First-principles data

Within vdW-DF-cx, vanadium(III) oxychloride (VOCl) (#59) (remark: in its own antiferromagnetic order) is found to have a total spin moment per formula unit of 0.00 μB.